Simulation summary

- CsBa<sub>5</sub>Ta<sub>4</sub>Nb<sub>2</sub>O<sub>18</sub> [P4/mmm]: r2SCAN meta-GGA least plasma energy over polarisations 2.83 eV, ratio of the second-greatest to the greatest of the three principal plasma energies 1, share of sunlight that a flat surface absorbs 41 %, transmittance of daylight through a film 10 nm thick 97 %, plasmonic quality −ε1/ε2 at 633 nm 2.29, reflectance at 633 nm 66 %
- YMgHf<sub>2</sub>N<sub>4</sub> [Imma]: r2SCAN meta-GGA least plasma energy over polarisations 4.51 eV, ratio of the second-greatest to the greatest of the three principal plasma energies 0.97, share of sunlight that a flat surface absorbs 51 %, transmittance of daylight through a film 10 nm thick 93 %, plasmonic quality −ε1/ε2 at 633 nm 0.00, reflectance at 633 nm 5 %
- In<sub>4</sub>Ge<sub>4</sub>O<sub>13</sub>F [F-43m]: r2SCAN meta-GGA least plasma energy over polarisations 2.46 eV, ratio of the second-greatest to the greatest of the three principal plasma energies 1, share of sunlight that a flat surface absorbs 80 %, transmittance of daylight through a film 10 nm thick 97 %, plasmonic quality −ε1/ε2 at 633 nm 0.00, reflectance at 633 nm 5 %
- Ga<sub>8</sub>Se [I4/mmm], wavelength: 555, thickness: 200: DFT (PBEsol) least plasma energy over polarisations 7.53 eV, ratio of the second-greatest to the greatest of the three principal plasma energies 0.93, reflectance at 555 nm 89 %, plasmonic quality −ε1/ε2 at 555 nm 2.35, lightness L* 95.4, redness a* 0.00
- CaY<sub>3</sub>Se<sub>4</sub> [Cmmm]: r2SCAN+rVV10 least plasma energy over polarisations 4.66 eV, ratio of the second-greatest to the greatest of the three principal plasma energies 0.88, share of sunlight that a flat surface absorbs 38 %, transmittance of daylight through a film 10 nm thick 84 %, plasmonic quality −ε1/ε2 at 633 nm 1.69, reflectance at 633 nm 64 %
- Na<sub>6</sub>Zn<sub>5</sub>Mo<sub>11</sub>N<sub>22</sub> [P3m1], wavelength: 633, thickness: 10: DFT (PBEsol) least plasma energy over polarisations 0.01 eV, ratio of the second-greatest to the greatest of the three principal plasma energies 1, reflectance at 633 nm 34 %, plasmonic quality −ε1/ε2 at 633 nm 0.00, lightness L* 66, redness a* 1
- TaS [P-6m2]: r2SCAN meta-GGA least plasma energy over polarisations 6.31 eV, ratio of the second-greatest to the greatest of the three principal plasma energies 0.78, share of sunlight that a flat surface absorbs 39 %, transmittance of daylight through a film 10 nm thick 53 %, plasmonic quality −ε1/ε2 at 633 nm 0.32, reflectance at 633 nm 43 %
- Ti<sub>2</sub>Ta<sub>2</sub>In [I4/mmm], wavelength: 555, thickness: 200: DFT (PBEsol) least plasma energy over polarisations 1.90 eV, ratio of the second-greatest to the greatest of the three principal plasma energies 1, reflectance at 555 nm 51 %, plasmonic quality −ε1/ε2 at 555 nm 0.06, lightness L* 78.4, redness a* 4
- BiScSe2 [R-3m]: r2SCAN+rVV10 least plasma energy over polarisations 0.72 eV, ratio of the second-greatest to the greatest of the three principal plasma energies 1, share of sunlight that a flat surface absorbs 53 %, transmittance of daylight through a film 10 nm thick 37 %, plasmonic quality −ε1/ε2 at 633 nm 0.00, reflectance at 633 nm 37 %